* GaBSb2 (P3m1, #156): DFT (PBE) unit cell volume 95.28 Å³, number of formula units Z 1
* Bi2Te3-type indium(III) telluride: PBE+D4 conventional cell volume (hexagonal axes, Z = 3) 455.4 Å³
* MgGeN2 (magnesium germanium nitride) (P-4m2, #115): r²SCAN+rVV10 unit cell volume (4 atoms) 46.24 Å³
* Bi15Mg32AsO72 (P3, #143): r2SCAN meta-GGA unit cell volume (Z = 1) 1366 Å³, volume per atom 11.38 Å³
* LuYAl6 (P4/mmm, #123): r2SCAN meta-GGA unit cell volume 148.5 Å³, number of formula units Z 1
* FeCoSi (P-62m): PET-OMat-S (machine-learned potential) cell volume V (Z = 3) 103.3 Å³
* Rb2TeBr6 (rubidium hexabromotellurate) (I4/m, #87): DFT (PBEsol) unit-cell volume 616.8 Å³, number of formula units Z 2
* O3-type NaCrS2 (R-3m): DFT (PBE) cell volume (hexagonal axes, Z = 3) 216.9 Å³
* SrMg2Sn2 (I4/mmm, #139): LAK unit cell volume 289.8 Å³, number of formula units Z 2
* BaCaSb (P-62m, #189): r²SCAN+rVV10 volume of the conventional unit cell 327.5 Å³, number of formula units Z 3
* matlockite-type BaIF (P4/nmm): HSE06+D3 conventional cell volume 165.8 Å³, number of formula units Z 2
* Ga4SbSe3 (I4/mmm, #139): DFT (PBEsol) volume of the unit cell 332.8 Å³, number of formula units Z 2, volume per atom 20.80 Å³
* Lu5Co4Cu (P4/mmm, #123): r2SCAN meta-GGA cell volume (10 atoms) 178.6 Å³
* TlAg3Se2 (C2/m, #12): DFT (PBE) cell volume V (Z = 4) 591.5 Å³
* EuGeN2 (P3m1, #156): SCAN unit-cell volume (4 atoms) 62.36 Å³
* FeGaB (P-6m2, #187): r2SCAN meta-GGA conventional cell volume (Z = 2) 67.56 Å³